Simulation summary

Bi3V16O32 (P1) / r2SCAN+U / theoretical band gap Eg: 0.24 eV
Ni2P3O10 (P21/m) / r2SCAN+U / theoretical band gap Eg: 0.25 eV
As2 Ni1 O6 (P-31m) / GW (G₀W₀@r2SCAN) / theoretical band gap Eg: 4.47 eV
ZnBe26O27 (F-43m) / HSE06 / theoretical band gap Eg: 8.35 eV